First-principles data

[DFT-r2SCAN] La₂Si₂O₇ (P2₁/c): C44 = 45.5 GPa, C55 = 57.0 GPa, C66 = 58.7 GPa, C15 = -10.8 GPa, C25 = -18.8 GPa, C35 = 33.2 GPa